We ran r²SCAN on CeIrH6 (space group R-3m, rhombohedral) and found that its ΔE_hull is 0.0 meV/atom, its cohesive energy E_c is 3.71 eV atom⁻¹, its ρ_calc is 7.69 g/cm^3 and its SOC-corrected formation energy is -0.572 eV atom⁻¹.